When rhombohedral Li3VO4·6H2O in R3 is calculated with r²SCAN (remark: signs depend on the cell's orientation), the piezoelectric strain coefficient (d11) is -0.1 pC/N, the piezoelectric strain coefficient (d14) is -0.9 pC/N, the piezoelectric strain coefficient (d15) is -2.3 pC/N, the piezoelectric strain coefficient (d22) is 1.2 pC/N, the piezoelectric strain coefficient (d31) is -1.3 pC/N and the piezoelectric strain coefficient (d33) is 1.6 pC/N. When orthorhombic Ni3Ta in Fmmm is calculated with LDA, the calculated band gap is 0.00 eV. When monoclinic ordered Hg0.5Zn0.25Cd0.25S in Pm (superlattice with a 2 + 2 repeat) is calculated with HSE06, the calculated band gap is 1.35 eV. We ran r²SCAN on the (102) surface of Sc6O5N in Pmmm and found that its work function is 2.45 eV. When the (01-12) surface plane of rhombohedral Nb6LuCl18 in R-3 (outermost layer 2 Cl, subsurface Cl, from the bulk band edges) is calculated with r²SCAN+rVV10, the surface ionization energy is 5.29 eV. We ran r²SCAN+rVV10 on La3BiN in P63/mmc and found that its unscreened plasma energy of free electrons is 2.95 eV, its least unscreened plasma energy over polarisations is 2.89 eV, its lowest plasmon is 12.38 eV, its sunlight absorbed by an opaque piece is 53 %, its daylight through a 10 nm film is 48 % and its width of hyperbolic range is 0.00 eV. When a substitutional magnesium impurity at the gallium site in rhombohedral AlGaO3 in R32 is calculated with HSE06 (remark: further charges may be stable), the emission width at 300 K (electron capture at charge 0) is 0.77 eV. When Ba3SrTa2O9 in P-3m1 is calculated with r²SCAN, the quadrupole coupling size (Ta) is 599 MHz and the highest NQR line (Ta) is 128 MHz.